Computed values

PdAuHg [P4mm]
functional: r²SCAN
remark: the crystal is unstable
energy released upon reaction with solid S: 1.04 eV/atom